At the PBEsol+DMFT level, TiAl2 (Cmmm) (-1% biaxial strain in the (100) plane) shows a long-time d-shell moment in the paramagnet (maximum over sites) of 0.135 μ_B, a largest instantaneous d-shell magnetic moment of 1.650 μ_B and a m*/m_band of 1.156.
According to r2SCAN+U, Tb5V2O12 (P-1) has a minimum V–O interatomic distance of 1.79 Å and a minimum Tb–O interatomic distance of 2.28 Å.
According to r2SCAN+U, Rb2Tl2V2O7 (P-3m1) has a net magnetic moment μ of 0.0 Bohr magnetons per atom.
According to r2SCAN shifted to the HSE06 gap, Cs3Ba4(CO3)3F5 (P63mc) has a RI at 589 nm (polarization ⊥ c) of 1.61 and a nc(589 nm) of 1.63.
According to DFT-r2SCAN, Y2Ta3Si4 (Pnma) has a theoretical band gap of 0.0 eV.
At the r2SCAN+rVV10 level, CaSn2Te3 (Immm) shows a vibrational contribution to the free energy at 50 K of 15 meV per atom, a vibrational contribution to the free energy at 100 K of 7 meV per atom, a vibrational contribution to the free energy at 200 K of -25 meV per atom, a vibrational contribution to the free energy at 298 K of -69 meV per atom, a vibrational contribution to the free energy at 600 K of -249 meV per atom and a vibrational contribution to the free energy at 1000 K of -548 meV per atom.
At the r2SCAN+rVV10 level, the TaSi2 (10-11) [P6422]/W2C (010) [Pbcn] interface shows an ideal work of separation of 4.35 J/m², a shortest film–substrate distance of 1.96 Å and a contact potential across the interface of -0.113 eV.
At the r2SCAN+rVV10 level, NbTe3 (Cmcm) shows a density of states at the Fermi level of 0.35 per eV per atom.
According to PET-OMAD-S (machine-learned potential), Ca2Cu2PAs (P-6m2) has a lowest optical phonon frequency at Γ (imaginary shown as negative) of 90.29 1/cm.
According to DFT-r2SCAN, Sr3Ni2Zn2As4 (P-3m1) has a slope of ln(magnetic moment) vs. ln(volume) of 1.02 and a bulk modulus −V(∂P/∂V) of 67.8 GPa.
At the DFT-r2SCAN level, a two-dimensional crystal of MnAs2F12 (P-1) (1-layer slab) shows a max. atomic spin moment ms of 4.447 μ_B.
According to DFT-r2SCAN, YZrIr4 (F-43m) has a C11 of 352 GPa, a C12 of 181 GPa and a C44 of 134 GPa.
According to MACE-MPA-0+D3(BJ) (machine-learned potential), Sr2CuZn2Sb3 (P63/mmc) (P = 1 GPa) has an atomic volume of 25 A^3/atom.
According to r2SCAN + spin-orbit coupling, mobile holes (h⁺) in AgZn2GaO4 (I-42m) (remark: The undoped crystal's own electrons and holes change the coefficient by 10 μV/K or more up to 10¹⁹ per cm³ at 600 K and up to 10²⁰ at 900 K, and the second set's often at heavier doping and lower temperature too. Those values, of which some even have their sign reversed, hang on the gap, and on giving electrons and holes the same relaxation time. r2SCAN usually makes a gap too narrow. HSE06 gives these bands a gap of 1.60 eV) has a max. power factor/τ (T = 300 K) of 22 ×10¹⁰ W/(m K² s), a max. power factor/τ (T = 600 K) of 31 ×10¹⁰ W/(m K² s) and a max. power factor/τ (T = 900 K) of 31 ×10¹⁰ W/(m K² s).
At the DFT-r2SCAN level, ZrAu6Zn5 (Cmmm) shows a Fermi-level density of states g(EF) in the presence of SOC of 0.29 per eV per atom.
According to TASK, chalcopyrite ZnSiP2 (I-42d) (P = 5 GPa) has a theoretical band gap of 1.9 eV. In experiments on ZnSiP2 (chalcopyrite, I-42d) at ambient pressure, the band gap is 2.07 eV (298 K, pseudodirect, possibly indirect).